## tetragonal Ba3In2O6 (No. 139), Mg_In
r²SCAN with HSE06 band edges results
no. of unpaired electrons for defect charge 0: 1
no. of unpaired electrons for defect charge -1: 0.00

## monoclinic Cu2Ga2TeS3 (No. 5), V_S, 4c site (0.25, 0.28, 0.75)
r²SCAN with HSE06 band edges results
remark: further charges may be stable
no. of unpaired electrons for defect charge 0: 0.00
no. of unpaired electrons for defect charge -1: 1
no. of unpaired electrons for defect charge -2: 0.00